Simulation summary

At the r²SCAN level, YRhO3 (space group Pnma) shows a bulk/shear modulus ratio of 2.65, a longitudinal sound velocity vL of 6.65 km/s, a shear-wave speed cs of 3.33 km/s, a mean sound speed of 3.74 km/s, a Debye temperature TD of 494 K and a theoretical minimum κL of 1.5 W/(m·K).

At the HSE level, the Al-Mg pair (Al_{Hf}–Mg_{Hf}) in monoclinic hafnium dioxide shows a μ_spin(q = -3) of 0 μ_B.

According to r2SCAN+rVV10, CsAcSe₂ (space group R-3m) has an effective mass of electrons in the (001) plane of 0.50 mₑ and an effective mass of electrons along the crystallographic c axis of 0.58 mₑ.

According to r²SCAN, ZrTi₃O₈ (space group Pm) has a calculated E_gap of 3.0 eV.

At the HSE level, the Si(2p3/2) photoemission peak of beta-NaFeO2-type magnesium silicon nitride shows a binding energy relative to the valence band maximum of 98.64 eV.

According to r2SCAN+rVV10, a 4H SiC (10-10)/SrAu₂O₄ (100) (I4₁/a) stack has a work of interfacial separation of 4.21 J m-2, a shortest interfacial contact distance of 1.35 Å and an interface dipole barrier of -0.0323 eV.

At the r2SCAN+rVV10 with HSE06 band edges level, an interstitial H atom (Hᵢ) in Zn₂TeSe (space group P3m1) shows a (−1/+1) CTL above the VBM of 0.74 eV and a (−1/+1) CTL below the CBM of 0.76 eV.

At the r²SCAN level, MgFe4Ge6 (space group I-42m) shows an E_form of 0.1 eV/atom.

At the r²SCAN level, IrPdSb (space group P2₁/m) shows an unscreened Drude plasma energy of 3.04 eV, a lowest bare plasma energy over all polarisations of 2.89 eV, a lowest plasmon frequency of 20.87 eV, an absorptance averaged over the solar spectrum in the opaque limit of 46 %, a T_vis of a 10 nm film of 17 % and an energy width ΔE of the hyperbolic window of 0.00 eV.

According to r2SCAN+rVV10, Sr₄Sb₂O (space group P2₁/m) has a splitting of the top two valence bands of 0.13 eV.

At the HSE level, MgTiRhGa (space group F-43m) shows a calculated E_gap of 1.1 eV.

At the r²SCAN level, Ta₈Al (space group I4/mmm) shows a N(E) within ~0.4 eV of EF of 0.941 states/eV per atom.